SevenNet-0 (machine-learned potential) gives orthorhombic VPSe (Immm) a wavenumber of the lowest-lying optical phonon at the Brillouin zone centre (negative if imaginary) of 108.9 cm-1.

DFT-HSE06 predicts that tetragonal Ag2CdSiSe4 (I-42m) (+1% uniaxial deformation along [001]) has a wavenumber of the lowest-lying optical phonon at the Brillouin zone centre (negative if imaginary) of 34.24 cm-1.

DFT-PBEsol predicts that half-Heusler TiPtGe (F-43m) (-0.75% uniaxial strain along [110]) has a wavenumber of the lowest-lying optical phonon at the Brillouin zone centre (negative if imaginary) of 198.7 cm-1, a mean high-frequency relative permittivity of 19.14 and a long-wavelength refractive index n_∞ averaged over polarisation directions of 4.375.

DFT-PBEsol gives tetragonal In2AsN (P4/mmm) a wavenumber of the lowest-lying optical phonon at the Brillouin zone centre (negative if imaginary) of -176.0 cm-1.

MEAM (force field) predicts that MnNi5 (Cmmm) (+3.38% shear strain between [100] and [010]) has a wavenumber of the lowest-lying optical phonon at the Brillouin zone centre (negative if imaginary) of 178.3 cm-1.

EAM (force field) predicts that orthorhombic Ta2WTi3 (Amm2) has a wavenumber of the lowest-lying optical phonon at the Brillouin zone centre (negative if imaginary) of 65.84 cm-1.

DFT-PBEsol predicts that cubic Li3SbS4 (P-43m) (biaxial ε_∥ = +0.5%, (001) plane) has a wavenumber of the lowest-lying optical phonon at the Brillouin zone centre (negative if imaginary) of 113.3 cm-1.

DFT-r2SCAN predicts that cubic NbOs3 (Pm-3m) has a wavenumber of the lowest-lying optical phonon at the Brillouin zone centre (negative if imaginary) of 121.2 cm-1.

DFT (LDA) gives monoclinic CsAsH2 (Cm) a wavenumber of the lowest-lying optical phonon at the Brillouin zone centre (negative if imaginary) of -204.0 cm-1.

DFT-PBEsol gives RuPtP (F-43m) a wavenumber of the lowest-lying optical phonon at the Brillouin zone centre (negative if imaginary) of 217.3 cm-1, a λ of 0.223 and an electron MFP at room temperature of 19.97 nm.

DFT-r2SCAN gives Rb3AuBr2 (I4/mmm) a wavenumber of the lowest-lying optical phonon at the Brillouin zone centre (negative if imaginary) of 20.17 cm-1.

DFT-PBEsol predicts that cubic SrMg5 (F-43m) has a wavenumber of the lowest-lying optical phonon at the Brillouin zone centre (negative if imaginary) of 107.4 cm-1, a λ of 0.374 and an electron MFP at room temperature of 9.787 nm.

DFT-r2SCAN gives trigonal Cd4Zn2SSe5 (P3m1) a wavenumber of the lowest-lying optical phonon at the Brillouin zone centre (negative if imaginary) of 22.50 cm-1, an average κ_L at room temperature of 4.434 W m-1 K-1, a κ_L (⊥ c, 300 K) of 4.972 W m-1 K-1 and a Tr(κ_L)/3 at room temperature with zero isotopic mass variance of 4.534 W m-1 K-1.

DFT-r2SCAN gives HfNbCu (P4/nmm) (on the lattice of HfMoCu) a wavenumber of the lowest-lying optical phonon at the Brillouin zone centre (negative if imaginary) of 68.69 cm-1.

DFT-PBEsol gives orthorhombic Ti2Ni2Si (Immm) a wavenumber of the lowest-lying optical phonon at the Brillouin zone centre (negative if imaginary) of 148.5 cm-1.

MACE-MPA-0 (machine-learned potential) predicts that tetragonal Sc3Ni2Zn (P4/mmm) has a wavenumber of the lowest-lying optical phonon at the Brillouin zone centre (negative if imaginary) of 82.54 cm-1.

DFT-PBEsol gives CaCdZn2S4 (Amm2) (-1.5% uniaxial strain along [100]) a wavenumber of the lowest-lying optical phonon at the Brillouin zone centre (negative if imaginary) of 41.27 cm-1, a mean high-frequency relative permittivity of 5.686 and a long-wavelength refractive index n_∞ averaged over polarisation directions of 2.385.

DFT-r2SCAN gives monoclinic KRbAuBr3F (Pm) a wavenumber of the lowest-lying optical phonon at the Brillouin zone centre (negative if imaginary) of 45.70 cm-1.

DFT-HSE06 gives trigonal BaIrRhO6 (P312) (+0.5% uniaxial deformation along [0001]) a wavenumber of the lowest-lying optical phonon at the Brillouin zone centre (negative if imaginary) of 78.63 cm-1.

rVV10 gives GeBi2STe3 (R3m) a wavenumber of the lowest-lying optical phonon at the Brillouin zone centre (negative if imaginary) of 30.69 cm-1.

GFN1-xTB (tight binding) gives trigonal PbGe8Si3 (P3m1) (external pressure of 1 GPa) a wavenumber of the lowest-lying optical phonon at the Brillouin zone centre (negative if imaginary) of 16.98 cm-1.

GAM predicts that K2Zn2AsSb (P-6m2) has a wavenumber of the lowest-lying optical phonon at the Brillouin zone centre (negative if imaginary) of 31.48 cm-1.

DFT-r2SCAN gives BaAg5 (F-43m) a wavenumber of the lowest-lying optical phonon at the Brillouin zone centre (negative if imaginary) of 41.64 cm-1.

PET-OMat-S (machine-learned potential) gives Cr3Si-type Mo3Si a wavenumber of the lowest-lying optical phonon at the Brillouin zone centre (negative if imaginary) of 132.3 cm-1.

PET-OMAD-S (machine-learned potential) gives tetragonal LaAuOS (P4/nmm) a wavenumber of the lowest-lying optical phonon at the Brillouin zone centre (negative if imaginary) of -103.5 cm-1.

DFT-r2SCAN gives rhombohedral CaLa2ZrO6 (R-3) a wavenumber of the lowest-lying optical phonon at the Brillouin zone centre (negative if imaginary) of 65.64 cm-1.

DFT-PBEsol gives TaNiGa (P-62m) a wavenumber of the lowest-lying optical phonon at the Brillouin zone centre (negative if imaginary) of 75.40 cm-1.

DFT-PBEsol gives orthorhombic FrNiH (Cmcm) a wavenumber of the lowest-lying optical phonon at the Brillouin zone centre (negative if imaginary) of 41.95 cm-1.

DFT-PBEsol gives tetragonal AgInGa4S4Se4 (P-42m) (shear strain of +1.5% between the [110] and [001] directions) a wavenumber of the lowest-lying optical phonon at the Brillouin zone centre (negative if imaginary) of 39.91 cm-1.

DFT-PBEsol gives orthorhombic Ti5Fe (Cmmm) a wavenumber of the lowest-lying optical phonon at the Brillouin zone centre (negative if imaginary) of 106.1 cm-1.

DFT-r2SCAN predicts that tetragonal HfSiO4 (P-42_1m) has a wavenumber of the lowest-lying optical phonon at the Brillouin zone centre (negative if imaginary) of 88.15 cm-1.

DFT-PBEsol gives tetragonal TiNbCoSi2 (I-4m2) (external pressure of 2.5 GPa) a wavenumber of the lowest-lying optical phonon at the Brillouin zone centre (negative if imaginary) of 59.04 cm-1.